{"formula": "Ca2ZnFeO6", "sg": "R-3", "xc": "r²SCAN+U", "energy above the hull (EAH) [meV per atom]": 119, "DOS at E_F [per eV per atom]": 0.41, "unrenormalized Sommerfeld coefficient γ_0 [mJ/(mol K²)]": 9.6, "density ρ [g/cc]": 4.56}
{"formula": "CsSr2As", "sg": "R-3m", "xc": "r²SCAN+rVV10, harmonic, at constant volume", "constant-volume heat capacity at 298 K (r2SCAN, harmonic approximation) [J/(mol K)]": 98.0}
{"formula": "Y3Co7Si2", "sg": "R-3m", "xc": "r²SCAN", "energy above the hull (EAH) [meV per atom]": 88, "cohesive energy per atom [eV atom⁻¹]": 4.88, "DOS at E_F [per eV per atom]": 0.61, "unrenormalized Sommerfeld coefficient γ_0 [mJ/(mol K²)]": 17.3, "density ρ [g/cc]": 6.99}
{"formula": "Mg2Ni5CuB2", "sg": "P4/mbm", "xc": "r²SCAN", "energy above the hull (EAH) [meV per atom]": 32, "cohesive energy per atom [eV atom⁻¹]": 4.58, "DOS at E_F [per eV per atom]": 0.31, "unrenormalized Sommerfeld coefficient γ_0 [mJ/(mol K²)]": 7.2, "density ρ [g/cc]": 6.66}
{"formula": "Hf6VCrMn8", "sg": "I4/mmm", "xc": "PBEsol+DMFT", "electronic specific heat coefficient C_el/T [mJ/(mol K²)]": 46.40}
{"formula": "Hf4N5", "sg": "I4/m", "xc": "r²SCAN, harmonic", "edge wavenumber ratio ν_high/ν_low for the first gap in the r2SCAN lattice vibration spectrum (1 in the absence of a gap)": 1.4, "r2SCAN-calculated energy of zero-point motion [meV per atom]": 63.7, "entropy of lattice vibrations at 298 K at the r2SCAN level [J/(mol K)]": 190.8}
{"formula": "amorphous Ge36Se32Te32", "xc": "r²SCAN+rVV10", "remark": "a learned potential made the glass", "phonon entropy at room temperature [k_B per atom]": 5.20, "zero-point vibrational energy (ZPVE) [meV per atom]": 24.4}
{"formula": "ZrMnFeP2", "sg": "I-4m2", "xc": "r²SCAN", "energy above the hull (EAH) [meV per atom]": 173, "cohesive energy per atom [eV atom⁻¹]": 4.84, "DOS at E_F [per eV per atom]": 0.53, "unrenormalized Sommerfeld coefficient γ_0 [mJ/(mol K²)]": 6.25, "density ρ [g/cc]": 6.81}
{"formula": "Y3CoPt", "sg": "P21/c", "xc": "r²SCAN", "energy above the hull (EAH) [meV per atom]": 116, "cohesive energy per atom [eV atom⁻¹]": 5.08, "DOS at E_F [per eV per atom]": 0.77, "unrenormalized Sommerfeld coefficient γ_0 [mJ/(mol K²)]": 9.05, "density ρ [g/cc]": 7.39, "heat of formation with spin-orbit effects included [eV atom⁻¹]": -0.524}
{"formula": "DyCuOSe", "sg": "P4/nmm", "xc": "r²SCAN", "constant-volume heat capacity (Cv, 50 K) [J/(mol K)]": 34.0, "constant-volume heat capacity (Cv, 100 K) [J/(mol K)]": 60.0, "constant-volume heat capacity (Cv, 200 K) [J/(mol K)]": 80.8, "constant-volume heat capacity (Cv, 298 K) [J/(mol K)]": 89.2, "constant-volume heat capacity (Cv, 600 K) [J/(mol K)]": 96.8, "constant-volume heat capacity (Cv, 1000 K) [J/(mol K)]": 98.8}
{"formula": "Mg2Ni3Sn3", "sg": "P63/mcm", "xc": "r²SCAN", "energy above the hull (EAH) [meV per atom]": 119, "cohesive energy per atom [eV atom⁻¹]": 3.53, "DOS at E_F [per eV per atom]": 0.40, "unrenormalized Sommerfeld coefficient γ_0 [mJ/(mol K²)]": 7.60, "density ρ [g/cc]": 6.94, "heat of formation with spin-orbit effects included [eV atom⁻¹]": -0.137}
{"formula": "Sc4Sb2AsS", "sg": "P2/m", "xc": "r²SCAN", "energy above the hull (EAH) [meV per atom]": 44, "cohesive energy per atom [eV atom⁻¹]": 4.84, "DOS at E_F [per eV per atom]": 0.29, "unrenormalized Sommerfeld coefficient γ_0 [mJ/(mol K²)]": 5.52, "density ρ [g/cc]": 4.97, "heat of formation with spin-orbit effects included [eV atom⁻¹]": -1.458}
{"formula": "amorphous Al2O3/Nb2O5-doped HfO2 (10.8 mol% Al2O3 and 2.8 mol% Nb2O5)", "xc": "r²SCAN+rVV10", "remark": "a learned potential made the glass", "phonon entropy at room temperature [k_B per atom]": 2.30, "zero-point vibrational energy (ZPVE) [meV per atom]": 71.5}
{"formula": "Sc4Cu3Ru", "sg": "Im-3m", "xc": "PET-OMAD-S (machine-learned potential)", "mean linear thermal expansivity at room temperature [10⁻⁶/K]": 12.44, "macroscopic Grüneisen parameter at room temperature": 1.638, "heat capacity at constant pressure (300 K) [J/(mol K)]": 192.48, "entropy at 298.15 K [J/(mol K)]": 272.72}
{"formula": "YbMo2Al4", "sg": "I4/mmm", "xc": "r²SCAN", "energy above the hull (EAH) [meV per atom]": 25, "cohesive energy per atom [eV atom⁻¹]": 4.32, "DOS at E_F [per eV per atom]": 0.99, "unrenormalized Sommerfeld coefficient γ_0 [mJ/(mol K²)]": 16.31, "density ρ [g/cc]": 6.57}
{"formula": "BaMo2(PO4)3", "sg": "R-3c", "xc": "r²SCAN+U", "energy above the hull (EAH) [meV per atom]": 22, "DOS at E_F [per eV per atom]": 0.16, "unrenormalized Sommerfeld coefficient γ_0 [mJ/(mol K²)]": 6.7, "density ρ [g/cc]": 3.96}
{"formula": "Hf4AlC2Bi", "sg": "P-6m2", "xc": "r²SCAN", "energy above the hull (EAH) [meV per atom]": 50, "cohesive energy per atom [eV atom⁻¹]": 6.52, "DOS at E_F [per eV per atom]": 0.26, "unrenormalized Sommerfeld coefficient γ_0 [mJ/(mol K²)]": 4.96, "density ρ [g/cc]": 11.68, "heat of formation with spin-orbit effects included [eV atom⁻¹]": -0.691}
{"formula": "Mn3Fe2Ni2", "sg": "Imm2", "case": "under 15 GPa", "xc": "PBEsol+DMFT", "electronic specific heat coefficient C_el/T [mJ/(mol K²)]": 39.557}
{"formula": "La3PdPt2Sn3", "sg": "P-62m", "xc": "r²SCAN", "energy above the hull (EAH) [meV per atom]": 0.0, "cohesive energy per atom [eV atom⁻¹]": 5.22, "DOS at E_F [per eV per atom]": 0.34, "unrenormalized Sommerfeld coefficient γ_0 [mJ/(mol K²)]": 7.20, "density ρ [g/cc]": 9.77, "heat of formation with spin-orbit effects included [eV atom⁻¹]": -1.095}
{"formula": "ordered Sc0.125Al0.875N", "sg": "Cm", "xc": "r²SCAN", "mean atomic volume V_at (T = 300 K) [Å³ per atom]": 10.97, "density ρ at room temperature [g/cc]": 3.27, "static-lattice bulk modulus [GPa]": 198, "bulk modulus at 0 K [GPa]": 193, "bulk modulus at room temperature [GPa]": 193, "isobaric heat capacity at room temperature [J/(mol K)]": 31.4}
{"formula": "Y2SiO5", "sg": "Pnma", "xc": "r²SCAN", "50 K vibrational entropy [J/(mol K)]": 6.4, "100 K vibrational entropy [J/(mol K)]": 29.6, "200 K vibrational entropy [J/(mol K)]": 86.4, "298 K vibrational entropy [J/(mol K)]": 138.4, "600 K vibrational entropy [J/(mol K)]": 253.6, "1000 K vibrational entropy [J/(mol K)]": 349.6}
{"formula": "Cu2MoSe4", "sg": "I-42m", "xc": "r²SCAN+rVV10", "50 K vibrational entropy [J/(mol K)]": 35.7, "100 K vibrational entropy [J/(mol K)]": 93.1, "200 K vibrational entropy [J/(mol K)]": 185.5, "298 K vibrational entropy [J/(mol K)]": 248.5, "600 K vibrational entropy [J/(mol K)]": 366.1, "1000 K vibrational entropy [J/(mol K)]": 454.3}
{"formula": "nickel digermanide (NiGe2)", "sg": "Pnnm", "xc": "PBEsol+DMFT", "electronic specific heat coefficient C_el/T [mJ/(mol K²)]": 2.835}
{"formula": "La2YIn", "sg": "I4/mmm", "xc": "r²SCAN", "energy above the hull (EAH) [meV per atom]": 38, "cohesive energy per atom [eV atom⁻¹]": 3.94, "DOS at E_F [per eV per atom]": 1.12, "unrenormalized Sommerfeld coefficient γ_0 [mJ/(mol K²)]": 10.60, "density ρ [g/cc]": 6.39}
{"formula": "Ca3IrIn3Ge2", "sg": "P-62m", "xc": "r²SCAN", "energy above the hull (EAH) [meV per atom]": 34, "cohesive energy per atom [eV atom⁻¹]": 3.78, "DOS at E_F [per eV per atom]": 0.66, "unrenormalized Sommerfeld coefficient γ_0 [mJ/(mol K²)]": 13.95, "density ρ [g/cc]": 6.51, "heat of formation with spin-orbit effects included [eV atom⁻¹]": -0.633}
{"formula": "ZnAlON", "sg": "Pca21", "xc": "r²SCAN", "50 K vibrational entropy [J/(mol K)]": 2.8, "100 K vibrational entropy [J/(mol K)]": 13.2, "200 K vibrational entropy [J/(mol K)]": 38.8, "298 K vibrational entropy [J/(mol K)]": 63.2, "600 K vibrational entropy [J/(mol K)]": 119.6, "1000 K vibrational entropy [J/(mol K)]": 167.6}
{"formula": "SrCoZnP", "sg": "P4/nmm", "xc": "r²SCAN+rVV10", "energy above the hull (EAH) [meV per atom]": 142, "cohesive energy per atom [eV atom⁻¹]": 3.62, "DOS at E_F [per eV per atom]": 0.44, "unrenormalized Sommerfeld coefficient γ_0 [mJ/(mol K²)]": 4.12, "density ρ [g/cc]": 5.11}
{"formula": "Cu2TiAs2", "sg": "P-3m1", "case": "same cell size and shape as Cu2HfAs2", "xc": "PBEsol+DMFT", "electronic specific heat coefficient C_el/T [mJ/(mol K²)]": 3.985}
{"formula": "LaCoPdAs2", "sg": "P4/nmm", "xc": "r²SCAN", "energy above the hull (EAH) [meV per atom]": 0.0, "cohesive energy per atom [eV atom⁻¹]": 4.63, "DOS at E_F [per eV per atom]": 0.40, "unrenormalized Sommerfeld coefficient γ_0 [mJ/(mol K²)]": 4.75, "density ρ [g/cc]": 8.44}
{"formula": "MnRh5Ir2", "sg": "I4/mmm", "xc": "r²SCAN", "energy above the hull (EAH) [meV per atom]": 14, "cohesive energy per atom [eV atom⁻¹]": 5.70, "DOS at E_F [per eV per atom]": 0.91, "unrenormalized Sommerfeld coefficient γ_0 [mJ/(mol K²)]": 17.12, "density ρ [g/cc]": 14.27, "heat of formation with spin-orbit effects included [eV atom⁻¹]": -0.126}
{"formula": "CrCo2Ru", "sg": "P4/mmm", "xc": "r²SCAN", "energy above the hull (EAH) [meV per atom]": 97, "cohesive energy per atom [eV atom⁻¹]": 4.71, "DOS at E_F [per eV per atom]": 0.70, "unrenormalized Sommerfeld coefficient γ_0 [mJ/(mol K²)]": 6.64, "density ρ [g/cc]": 9.21}
{"formula": "Lu15ScO24", "sg": "C2", "xc": "r²SCAN", "constant-volume heat capacity (Cv, 50 K) [J/(mol K)]": 144, "constant-volume heat capacity (Cv, 100 K) [J/(mol K)]": 352, "constant-volume heat capacity (Cv, 200 K) [J/(mol K)]": 652, "constant-volume heat capacity (Cv, 298 K) [J/(mol K)]": 800, "constant-volume heat capacity (Cv, 600 K) [J/(mol K)]": 940, "constant-volume heat capacity (Cv, 1000 K) [J/(mol K)]": 976}